First-principles data

Compound & Space group & System & Functional & Remark & Calculated band gap [eV] \\
\hline
C22H18O2 & No. 2 & under 3 GPa pressure & HSE06+D3(BJ) & - & 2.92 \\
Ti4CoZn3 & No. 123 & - & r²SCAN & - & 0.00 \\
Al9Sb7Te3 & Imm2 & - & HSE06 & - & 0.36 \\
KCu2InCl8 & No. 2 & - & HSE06 & - & 2.90 \\
calcium scandium germanate & No. 230 & - & r²SCAN & - & 4.30 \\
Ca2NCl & R-3m & +1.5% shear strain between [1-100] and [11-20] & TPSS & - & 2.35 \\
AlAm3O6 & Cmc21 & - & HSE06 & - & 2.63 \\
Au2SiTe3 & No. 36 & - & r²SCAN+rVV10 & - & 0.86 \\
InCl4 & No. 12 & - & HSE06 & - & 4.25 \\
C7H8BrNO & No. 2 & - & r²SCAN+rVV10 & - & 3.52 \\
Cu2Ge3O8 & No. 12 & (1 0 0) surface plane, film 14.4 angstroms in thickness & HSE06 & not the ground state & 2.73 \\
Na3MoO4F & No. 62 & - & HSE06 & - & 6.20 \\
lithium hydride & No. 225 & based on the r2SCAN crystal structure & B3LYP & - & 4.75 \\
Ca8Bi5As & No. 82 & - & HSE06 & - & 0.00 \\
Al6P3AsSb2 & No. 156 & - & PBEsol & doubtful: the gap is so narrow that the bands may be crossed or inverted & 0.06 \\
Nb4W2RuCu & R-3m & - & rMS-RPBEl & - & 0.00 \\